First-principles data

Ti6In2Si [P-62m, hexagonal] by r2SCAN → Ti 3d projected DOS at the Fermi level (states/eV per Ti atom) 0.88, In 5s projected DOS at the Fermi level (states/eV per In atom) 0.023, In 5p projected DOS at the Fermi level (states/eV per In atom) 0.18, Si 3p projected DOS at the Fermi level (states/eV per Si atom) 0.089
Rh2AgZn3 [Cmmm, orthorhombic] by r2SCAN → Rh 4d projected DOS at the Fermi level (states/eV per Rh atom) 0.19, Ag 4d projected DOS at the Fermi level (states/eV per Ag atom) 0.013, Zn 3d projected DOS at the Fermi level (states/eV per Zn atom) 0.007
Ni9IrGa2 [P4/mmm, tetragonal] by r2SCAN → Ni 3d projected DOS at the Fermi level (states/eV per Ni atom) 0.98, Ir 5d projected DOS at the Fermi level (states/eV per Ir atom) 1.05, Ga 4s projected DOS at the Fermi level (states/eV per Ga atom) 0.047, Ga 4p projected DOS at the Fermi level (states/eV per Ga atom) 0.19
IrCuGa2 [Cmme, orthorhombic] by r2SCAN → Ir 5d projected DOS at the Fermi level (states/eV per Ir atom) 0.19, Cu 3d projected DOS at the Fermi level (states/eV per Cu atom) 0.014, Ga 4s projected DOS at the Fermi level (states/eV per Ga atom) 0.023, Ga 4p projected DOS at the Fermi level (states/eV per Ga atom) 0.053
La2Pd5Au12 [R-3m, rhombohedral] by r2SCAN → La 5d projected DOS at the Fermi level (states/eV per La atom) 0.46, La 4f projected DOS at the Fermi level (states/eV per La atom) 0.067, Pd 4d projected DOS at the Fermi level (states/eV per Pd atom) 0.26, Au 5d projected DOS at the Fermi level (states/eV per Au atom) 0.093
Mn4Ni15Si [P4/mmm] by r2SCAN → Mn 3d projected DOS at the Fermi level (states/eV per Mn atom) 0.16, Ni 3d projected DOS at the Fermi level (states/eV per Ni atom) 0.46, Si 3p projected DOS at the Fermi level (states/eV per Si atom) 0.20
Ba10Sr6Ca [P-31m] by r2SCAN → Ba 5d projected DOS at the Fermi level (states/eV per Ba atom) 1.04, Sr 4d projected DOS at the Fermi level (states/eV per Sr atom) 0.73, Ca 3d projected DOS at the Fermi level (states/eV per Ca atom) 0.46
Ti5Co4Au [P4/mmm, tetragonal] by r2SCAN → Ti 3d projected DOS at the Fermi level (states/eV per Ti atom) 0.89, Co 3d projected DOS at the Fermi level (states/eV per Co atom) 0.22, Au 5d projected DOS at the Fermi level (states/eV per Au atom) 0.12
Sc2Ti4Zn3N3 [C2/c, monoclinic] by r2SCAN → Sc 3d projected DOS at the Fermi level (states/eV per Sc atom) 0.44, Ti 3d projected DOS at the Fermi level (states/eV per Ti atom) 0.58, Zn 3d projected DOS at the Fermi level (states/eV per Zn atom) 0.011, N 2p projected DOS at the Fermi level (states/eV per N atom) 0.058
BaNiRhSn2 [I-4m2, tetragonal] by r2SCAN → Ba 5d projected DOS at the Fermi level (states/eV per Ba atom) 0.41, Ni 3d projected DOS at the Fermi level (states/eV per Ni atom) 0.74, Rh 4d projected DOS at the Fermi level (states/eV per Rh atom) 0.87, Sn 5s projected DOS at the Fermi level (states/eV per Sn atom) 0.055, Sn 5p projected DOS at the Fermi level (states/eV per Sn atom) 0.56
strontium subnitride [R-3m, rhombohedral] by r²SCAN+rVV10 → Sr 4d projected DOS at the Fermi level (states/eV per Sr atom) 0.25, N 2p projected DOS at the Fermi level (states/eV per N atom) 0.11
BaMgZn2 [Pnma, orthorhombic] by r2SCAN → Ba 5d projected DOS at the Fermi level (states/eV per Ba atom) 0.90, Zn 3d projected DOS at the Fermi level (states/eV per Zn atom) 0.006
Y3Pt4Ga2 [C2/m, monoclinic] by r2SCAN → Y 4d projected DOS at the Fermi level (states/eV per Y atom) 0.61, Pt 5d projected DOS at the Fermi level (states/eV per Pt atom) 0.19, Ga 4s projected DOS at the Fermi level (states/eV per Ga atom) 0.050, Ga 4p projected DOS at the Fermi level (states/eV per Ga atom) 0.44
Ba2Ag2Ga3 [C2/m] by r2SCAN → Ba 5d projected DOS at the Fermi level (states/eV per Ba atom) 0.70, Ag 4d projected DOS at the Fermi level (states/eV per Ag atom) 0.050, Ga 4s projected DOS at the Fermi level (states/eV per Ga atom) 0.051, Ga 4p projected DOS at the Fermi level (states/eV per Ga atom) 0.51
CrGa2Al8 [C2/m, monoclinic] by r2SCAN → Cr 3d projected DOS at the Fermi level (states/eV per Cr atom) 0.69, Ga 4s projected DOS at the Fermi level (states/eV per Ga atom) 0.099, Ga 4p projected DOS at the Fermi level (states/eV per Ga atom) 0.24, Al 3p projected DOS at the Fermi level (states/eV per Al atom) 0.20
Sr2Ir3PtSi4 [P-4m2] by r2SCAN → Sr 4d projected DOS at the Fermi level (states/eV per Sr atom) 0.47, Ir 5d projected DOS at the Fermi level (states/eV per Ir atom) 0.56, Pt 5d projected DOS at the Fermi level (states/eV per Pt atom) 0.29, Si 3p projected DOS at the Fermi level (states/eV per Si atom) 0.46
U4PuO10 [R-3m, rhombohedral] by r²SCAN+U → U 6d projected DOS at the Fermi level (states/eV per U atom) 0.007, U 5f projected DOS at the Fermi level (states/eV per U atom) 0.29, Pu 6d projected DOS at the Fermi level (states/eV per Pu atom) 0.015, Pu 5f projected DOS at the Fermi level (states/eV per Pu atom) 1.17, O 2p projected DOS at the Fermi level (states/eV per O atom) 0.027
Mn [R3c] by r2SCAN → Mn 3d projected DOS at the Fermi level (states/eV per Mn atom) 0.45
Cs3Na2LaF9 [P-3m1] by r2SCAN → La 5d projected DOS at the Fermi level (states/eV per La atom) 0.002, La 4f projected DOS at the Fermi level (states/eV per La atom) 0.009, F 2p projected DOS at the Fermi level (states/eV per F atom) 0.75
ordered MnTe1.5Se0.5 [Pm, monoclinic] by r²SCAN+rVV10 → Mn 3d projected DOS at the Fermi level (states/eV per Mn atom) 0.22, Te 5s projected DOS at the Fermi level (states/eV per Te atom) 0.012, Te 5p projected DOS at the Fermi level (states/eV per Te atom) 0.47, Se 4p projected DOS at the Fermi level (states/eV per Se atom) 0.43
ordered NiGa0.5Al0.5 [Fm-3m, cubic] by r2SCAN → Ni 3d projected DOS at the Fermi level (states/eV per Ni atom) 0.48, Ga 4s projected DOS at the Fermi level (states/eV per Ga atom) 0.048, Ga 4p projected DOS at the Fermi level (states/eV per Ga atom) 0.26, Al 3p projected DOS at the Fermi level (states/eV per Al atom) 0.21
Sr5Au2In [I4/mcm] by r2SCAN → Sr 4d projected DOS at the Fermi level (states/eV per Sr atom) 0.56, Au 5d projected DOS at the Fermi level (states/eV per Au atom) 0.034, In 5s projected DOS at the Fermi level (states/eV per In atom) 0.016, In 5p projected DOS at the Fermi level (states/eV per In atom) 0.91
Y2Pd4AlGe3 [P-4m2, tetragonal] by r2SCAN → Y 4d projected DOS at the Fermi level (states/eV per Y atom) 0.77, Pd 4d projected DOS at the Fermi level (states/eV per Pd atom) 0.31, Al 3p projected DOS at the Fermi level (states/eV per Al atom) 0.37, Ge 4s projected DOS at the Fermi level (states/eV per Ge atom) 0.032, Ge 4p projected DOS at the Fermi level (states/eV per Ge atom) 0.46
ErCu2Si2 [I4/mmm, tetragonal] by r2SCAN → Er 5d projected DOS at the Fermi level (states/eV per Er atom) 0.36, Cu 3d projected DOS at the Fermi level (states/eV per Cu atom) 0.077, Si 3p projected DOS at the Fermi level (states/eV per Si atom) 0.21